Task: estimate the r2SCAN+rVV10 result for triclinic La3MoAs5 in P1, triclinic.
Answer: net moment 0.00 μB per atom

Task: estimate the r2SCAN+rVV10 result for KCuUSe3 in Cmcm.
Answer: net moment 0.33 μB per atom